Computed values

Within r2SCAN+rVV10 shifted to the HSE06 gap, rhombohedral Bi2Te3 [R-3m] is found to have a calculated onset energy in excess of the band gap Eg of 0.24 eV, a photon energy hν at the 10 per micron onset of direct absorption of 1.40 eV, a direct optical absorption coefficient α at λ = 589 nm of 80 per μm and an ideal solar conversion efficiency of a 0.5 micron thick PV cell without phonon-assisted absorption of 23.9 %.
Within r2SCAN shifted to the HSE06 gap, Rb₂AgPu₃O₁₂ [#166] is found to have a calculated onset energy in excess of the band gap Eg of 0.11 eV, a photon energy hν at the 10 per micron onset of direct absorption of 2.82 eV, a direct optical absorption coefficient α at λ = 589 nm of 0.00 per μm and an ideal solar conversion efficiency of a 0.5 micron thick PV cell without phonon-assisted absorption of 15.8 %.
Within r2SCAN+rVV10 shifted to the HSE06 gap, LiBiO2 [P4/nmm] is found to have a calculated onset energy in excess of the band gap Eg of 0.01 eV, a photon energy hν at the 10 per micron onset of direct absorption of 1.78 eV, a direct optical absorption coefficient α at λ = 589 nm of 14 per μm and an ideal solar conversion efficiency of a 0.5 micron thick PV cell without phonon-assisted absorption of 29.1 %.
Na3Cd2RuO6 [C2/m] was studied in r2SCAN shifted to the HSE06 gap, where its calculated onset energy in excess of the band gap Eg equals 0.00 eV, its photon energy hν at the 10 per micron onset of direct absorption equals 2.72 eV, its direct optical absorption coefficient α at λ = 589 nm equals 0.00 per μm and its ideal solar conversion efficiency of a 0.5 micron thick PV cell without phonon-assisted absorption equals 11.8 %.
Within r2SCAN+rVV10 shifted to the HSE06 gap, Cs₂RbInBi₂ [#72] is found to have a calculated onset energy in excess of the band gap Eg of 0.25 eV, a photon energy hν at the 10 per micron onset of direct absorption of 1.61 eV, a direct optical absorption coefficient α at λ = 589 nm of 20 per μm and an ideal solar conversion efficiency of a 0.5 micron thick PV cell without phonon-assisted absorption of 21.1 %.
Within r2SCAN+rVV10 shifted to the HSE06 gap, ScUBr₆ [#12] is found to have a calculated onset energy in excess of the band gap Eg of 0.01 eV, a photon energy hν at the 10 per micron onset of direct absorption of 2.06 eV, a direct optical absorption coefficient α at λ = 589 nm of 14 per μm and an ideal solar conversion efficiency of a 0.5 micron thick PV cell without phonon-assisted absorption of 18.2 %.
CsAgUTe3 [Cmcm] was studied in r2SCAN+rVV10 shifted to the HSE06 gap, where its calculated onset energy in excess of the band gap Eg equals 0.37 eV, its photon energy hν at the 10 per micron onset of direct absorption equals 2.01 eV, its direct optical absorption coefficient α at λ = 589 nm equals 12 per μm and its ideal solar conversion efficiency of a 0.5 micron thick PV cell without phonon-assisted absorption equals 19.2 %.
Within r2SCAN+rVV10 shifted to the HSE06 gap, ordered La₂Se₀.₅S₂.₅ [#71] is found to have a calculated onset energy in excess of the band gap Eg of 0.81 eV, a photon energy hν at the 10 per micron onset of direct absorption of 3.66 eV, a direct optical absorption coefficient α at λ = 589 nm of 0.17 per μm and an ideal solar conversion efficiency of a 0.5 micron thick PV cell without phonon-assisted absorption of 10.1 %.
K₃Sr₂TcO₆ [#12] was studied in r2SCAN shifted to the HSE06 gap, where its calculated onset energy in excess of the band gap Eg equals 0.02 eV, its photon energy hν at the 10 per micron onset of direct absorption equals 1.87 eV and its ideal solar conversion efficiency of a 0.5 micron thick PV cell without phonon-assisted absorption equals 10.8 %.
C12H10Br3N2Sb [P-1] was studied in r2SCAN+rVV10 shifted to the HSE06 gap, where its calculated onset energy in excess of the band gap Eg equals 0.09 eV, its photon energy hν at the 10 per micron onset of direct absorption equals 3.25 eV, its direct optical absorption coefficient α at λ = 589 nm equals 0.00 per μm and its ideal solar conversion efficiency of a 0.5 micron thick PV cell without phonon-assisted absorption equals 9.8 %.
AgCuPtF₆ [#102] was studied in r2SCAN shifted to the HSE06 gap, where its calculated onset energy in excess of the band gap Eg equals 0.05 eV, its photon energy hν at the 10 per micron onset of direct absorption equals 1.48 eV, its direct optical absorption coefficient α at λ = 589 nm equals 55 per μm and its ideal solar conversion efficiency of a 0.5 micron thick PV cell without phonon-assisted absorption equals 32.2 %.
W2MoSe6 [P-6m2] was studied in r2SCAN shifted to the HSE06 gap+SOC, where its calculated onset energy in excess of the band gap Eg equals 0.28 eV, its photon energy hν at the 10 per micron onset of direct absorption equals 2.17 eV, its direct optical absorption coefficient α at λ = 589 nm equals 8.9 per μm and its ideal solar conversion efficiency of a 0.5 micron thick PV cell without phonon-assisted absorption equals 24.0 %.